Calculated properties

1. Li₂MoO₃(TeO₃) (space group P2₁/c, monoclinic), using the r²SCAN-relaxed structure: evGW0 calculated Eg (direct) 5.65 eV
2. C24H22Cu2I2N4 (space group P-1): r2SCAN+rVV10 heat of formation -0.05 eV atom⁻¹